Calculated properties

## Si3Ge2Sn (space group I-4m2), (100) surface, 4.0 Å film, hydrogen-capped
WC results
remark: doubtful: it includes the strain energy of another functional's geometry
E_surf with the bulk solid and H2 molecules as reference states: 0.170 J m⁻²